Simulation summary

monoclinic BaPt2AsSb in P2_1/m, monoclinic | DFT-r2SCAN | closest atom–atom distance 2.555 Å
monoclinic Y5ScN6 in C2/m, monoclinic | DFT-r2SCAN | closest atom–atom distance 2.362 Å